Computed values

* Hg2Cd3Se4Te (Cm): MACE-MPA-0 (machine-learned potential) unit-cell volume 635.7 Å³, number of formula units Z 2